First-principles data

| Compound | Symmetry | Case | Method | Result |
|---|---|---|---|---|
| PtSe2F | P-1 | at 300 K | r2SCAN+rVV10 | lattice thermal conductivity κL 4.1 W m-1 K-1; isotopically pure lattice thermal conductivity 4.2 W m-1 K-1; phonon thermal conductivity for a grain size of 100 nm 2.9 W m-1 K-1; lattice thermal diffusivity 2.0 mm²/s; CV/V 2.02 MJ/(m³ K); heat-capacity-weighted phonon–phonon linewidth in per cent of frequency 1.6 |
| MgTiIn2 | P4/mmm | - | DFT-r2SCAN | average QTAIM charge of Mg 1.48 e; average QTAIM charge of Ti 0.85 e; average QTAIM charge of In -1.16 e |